Calculated properties

crystal & symmetry & theory & result \\
\hline
CdCu4O5 & I4/mmm & r²SCAN & cell volume V 204.1 Å³; number of formula units Z 2 \\
GaIr2 & Pm & r²SCAN & cell volume V (18 atoms) 253.4 Å³ \\
tetragonal tungsten(VI) oxide & P4/nmm & GGA-PBE & volume of the unit cell 114.7 Å³; number of atoms in the cell 8 \\
SbSe2 & P-3m1 & GGA-PBEsol & volume of the conventional unit cell (Z = 1) 74.88 Å³ \\